Simulation summary

DFT (r2SCAN) gives Ti9Ta3Sn3C8As3 in Pm a formation energy of -0.80 eV/atom.

r2SCAN+rVV10 gives amorphous Ge37Sb24S39 (remark: a learned potential made the glass) a harmonic heat capacity (100 K) of 0.226 J/(g K), a harmonic heat capacity (150 K) of 0.281 J/(g K), a harmonic heat capacity (200 K) of 0.310 J/(g K), a harmonic heat capacity (250 K) of 0.327 J/(g K), a harmonic heat capacity (300 K) of 0.337 J/(g K) and a harmonic heat capacity (400 K) of 0.348 J/(g K).

r2SCAN with HSE06 band edges predicts that the V_B defect in Sr7Hf(BO3)6 in R-3 (remark: further charges may be stable) has a unpaired electrons (charge +2) of 1, a unpaired electrons (charge +1) of 0.00, a unpaired electrons (charge 0) of 1, a unpaired electrons (charge -1) of 0.00 and a unpaired electrons (charge -3) of 0.00.

r2SCAN+rVV10 with HSE06 band edges predicts that monoclinic CoGe (001) on triclinic Nb2Se9 (001) (remark: this method failed a lab check: a barrier's change between two metals on one substrate) has a hole barrier of 1.21 eV.